Computed values

According to HSE06+SOC, Be2Sn2As3P (C2, no. 5) has an equilibrium electron-hole pair density of the undoped crystal at 600 K of 1.5e+14 cm^-3 and an equilibrium electron-hole pair density of the undoped crystal at 900 K of 2.1e+16 cm^-3.